Calculated properties

Within MACE-MPA-0 (machine-learned potential), BaAlGaSe4 [Ama2] is found to have a mean atomic volume of 30.0 Å³/atom.
Within PET-OMAD-S (machine-learned potential), Cl4 Hg1 Pb2 [#12] is found to have a mean atomic volume of 35.0 Å³/atom.
Within r2SCAN+rVV10, Ga1 Se5 Sn1 Sr2 [#36] is found to have a D(E_F) of 0.39 per eV per atom.
Within r2SCAN, Ni3 Zn2 [#166] is found to have a ΔH_f of -0.12 eV atom⁻¹.
Pd3PtAg2S6 [P-3m1] (at 4 GPa) was studied in PET-OMat-S (machine-learned potential), where its frequency of the lowest Γ-point optical mode (negative values denote imaginary frequencies) equals 68.86 cm^-1.
Within r2SCAN+rVV10 with independent particles and HSE06's gap, at 589 nm, Cs2ReCl6 [Fm-3m] (gap: HSE06, wavelength: 589, thickness: 500) is found to have a n at 589 nm (for ħω < direct E_g) of 1.88 and a Δn at 589 nm (for hν < direct E_g) of 0.008.
Rb2CeW3O12 [R-3m] was studied in r2SCAN, where its valence-band separation E_v1 − E_v2 equals 0.07 eV.
Br8 Fe2 Tl1 [#12] was studied in HSE06, where its computed energy gap equals 0.87 eV.
Within LDA, RbIrS2 [R-3m] is found to have a frequency of the lowest Γ-point optical mode (negative values denote imaginary frequencies) of 88.54 cm^-1.
Ba1 Br6 K2 Sr1 [#14] was studied in r2SCAN+rVV10, where its shortest Sr–Br distance equals 3.00 Å, its shortest Ba–Br distance equals 3.17 Å and its shortest K–Br distance equals 3.27 Å.
Within r2SCAN, Cu3 Ga2 La1 [#194] is found to have a wavelength of the reflectance dip of 420 nm and a reflectivity at the bottom of the spectral dip of 42 %.
WPt2 [Immm] (+3% biaxial strain in the (001) plane, other dimensions held) was studied in HSE06, where its frequency of the lowest Γ-point optical mode (negative values denote imaginary frequencies) equals 93.36 cm^-1.
Within r2SCAN, YbMgSi [Pnma] is found to have a D(E_F) of 0.74 per eV per atom.
Ba2 Np1 O6 U1 [#2] was studied in r2SCAN+U, where its mean atomic volume equals 17.2 Å³/atom.
Within r2SCAN, Ca1 F2 [#62] is found to have a bulk modulus B of 85 GPa. Experiment gives it a bulk modulus of 74 GPa (α-PbCl2 type, high-pressure phase, zero-pressure value from equation of state, bulk material).
the Mo3 P1(101) surface [#121] (a half layer of P termination above Mo) was studied in r2SCAN, where its E_vac − E_F equals 4.34 eV.
the face-centered cubic Al(100)/tetragonal NaMgAs(001) interface was studied in r2SCAN+rVV10, where its minimum atom–atom distance between film and substrate equals 2.64 Å and its interface dipole Δ equals 2.15 eV.
Within r2SCAN+U, Rh2O3(II)-type Fe2O3 [Pbcn] is found to have a frequency-pressure slope of the highest phonon mode of 4.0 cm-1/GPa, a Grüneisen parameter of the highest-frequency mode of 1.30, a minimum mode Grüneisen parameter γ_min (ω ≥ 50 cm-1) of -0.2 and a volumetric elastic modulus of 215 GPa. Measurements on Fe2O3 (hematite, R-3c) find a bulk modulus of 202.7 GPa (polycrystal, 298 K, isothermal, ultrasonic interferometry).
As1 Rh1 Ti1 [#216] was studied in HSE06, where its computed energy gap equals 1.64 eV.
Within PBEsol, neutral antisite Al on the Ni sublattice (AlNi) in Al6 Co1 Ni1 [#160] (32-atom supercell) is found to have a density of states within about 0.4 eV of the Fermi energy of 0.572 states/eV per atom, a spin polarization around the Fermi energy of -16.48 %, a cell spin magnetic moment of 3.505 μB and a largest on-site spin moment of 1.188 μB.
Within r2SCAN, N1 Ta3 [#70] is found to have a calculated density of 15.74 g/cm3, an energy relative to the most stable decomposition products of 51 meV atom⁻¹, a cohesive energy per atom of 7.89 eV atom⁻¹ and a density of states at the Fermi level of 0.41 per eV per atom.
Within r2SCAN, La2HfO5 [C2/c] (at 300 K) is found to have a frequency at which the normalised accumulated lattice thermal conductivity for 100 nm crystallites reaches 50% of 65 cm^-1 and a frequency at which the normalised accumulated lattice thermal conductivity for 100 nm crystallites reaches 90% of 291 cm^-1.
Mg1 Pt9 Sn2 [#123] was studied in r2SCAN, where its Pt-5d N(E_F) per eV per Pt atom equals 0.69, its Sn-5s N(E_F) per eV per Sn atom equals 0.041 and its Sn-5p N(E_F) per eV per Sn atom equals 0.089.
Within r2SCAN+rVV10 shifted to the HSE06 gap, Am1 Cl6 Na2 [#136] is found to have a computed E_onset − E_g of 0.04 eV, a threshold energy for direct absorption of 10 per micrometer of 2.56 eV, a linear absorption coefficient (direct transitions, 589 nm) of 2.4 per μm and a photovoltaic efficiency limit of a 0.5 μm film from direct optical transitions of 21.5 %.
YAgCdCl6 [P-31c] was studied in r2SCAN+rVV10 shifted to the HSE06 gap, where its threshold energy for direct absorption of 1 per micrometer equals 4.82 eV, its computed E_onset − E_g equals 0.52 eV, its threshold energy for direct absorption of 10 per micrometer equals 5.27 eV, its linear absorption coefficient (direct transitions, 589 nm) equals 0.00 per μm and its photovoltaic efficiency limit of a 0.5 μm film from direct optical transitions equals 0.0 %.
Ho on Sn's site in SnGeTe2 [R3m] (in the growth that favours it most) was studied in r2SCAN+rVV10 with HSE06 band edges (remark: further charges may be stable), where its defect formation enthalpy with the Fermi energy at midgap equals 1.10 eV.
Ag3TeSeS2F [Cm] was studied in HSE06, where its computed energy gap equals 2.13 eV.
Al1 O4 Pt1 [#109] (at a temperature of 300 K) was studied in r2SCAN, where its 3rd-order/2nd-order force ratio in percent for thermal displacements with classical statistics equals 11, its four-phonon percentage of the total scattering rate of heat-carrying phonons equals 2 and its 100 × κ_C/(κ_P + κ_C) equals 1.
Within r2SCAN, full-Heusler Co2FeGa (at a temperature of 600 K) (remark: metallic, and in good metals electrons carry most of the heat; by PBEsol, their part is 120 W/(m K) at 300 K; the lattice part leaves out scattering by electrons, so may be too high) is found to have a phonon thermal conductivity (κ_ph) of 14 W/(m K), an isotopically pure κ_ph of 15 W/(m K), a lattice thermal conductivity at a grain size of 100 nm of 12 W/(m K), a thermal diffusivity due to phonons of 4.1 mm²/s, a ρc_v of 3.55 MJ/(m³ K) and a heat-capacity-weighted anharmonic phonon linewidth as a percentage of frequency of 0.96.
As1 Nb2 S10 [#18] was studied in HSE06, where its computed band gap of the monolayer equals 2.12 eV.
Be1 Hg2 Te3 [#156] was studied in r2SCAN, where its frequency of the lowest Γ-point optical mode (negative values denote imaginary frequencies) equals 17.99 cm^-1, its direction-averaged lattice contribution to the thermal conductivity at 300 K equals 0.738 W/(m K), its lattice contribution to the thermal conductivity normal to the c axis at 300 K equals 0.800 W/(m K), its lattice thermal conductivity parallel to c (300 K) equals 0.615 W/(m K) and its κ_l,avg (300 K, no isotope scattering) equals 0.741 W/(m K).
Within r2SCAN, B4 Hf1 V1 [#71] is found to have a magnetic moment per atom of 0.12 μB per atom.